formula; space group; system; functional; surface ionization potential (IP) [eV]
Mg3VO4 (magnesium vanadium oxide); Cmmm; (010) facet, terminated by Mg2O2 over MgVO2, from the bulk band edges; DFT-HSE06; 2.93